Simulation summary

Compound & Symmetry & Theory & Remark & Result \\
\hline
indium arsenide/amorphous Zr0.8Hf0.2O2 interface & - & r2SCAN with hybrid band edges & a learned potential made the glass; this method failed its lab check & conduction band offset Ec(Zr0.8Hf0.2O2) − Ec(InAs) 2.753 eV; valence band offset Ev(InAs) − Ev(Zr0.8Hf0.2O2) 2.535 eV \\
Ti3B4(001) [Immm]/zinc tin arsenide (101) [I-42d] & - & r2SCAN+rVV10 & - & shortest interatomic distance across the interface 2.16 Å; interface dipole potential step ΔV -0.71 eV \\
Gd-211 (Gd211) & - & DFT (r2SCAN) & - & me* (DOS) 16 m₀; effective density of states for electrons at T = 300 K 1.6e+21 cm^-3; ΔE to next CB (same spin) 0.00 eV; hole effective mass 5.1 m₀; valence band DOS mass 8.7 m₀; NV (300 K) 6.4e+20 cm^-3 \\
cadmium diarsenide & Pna2_1 & r2SCAN+rVV10 & - & highest lattice vibrational frequency 266 1/cm; highest zone-center longitudinal optical phonon frequency 266 1/cm; average phonon frequency 149 1/cm; ΘD from the first moment of the phonon DOS 286 K; maximum phonon gap 18 1/cm; vibrational zero-point energy 27.7 meV atom⁻¹ \\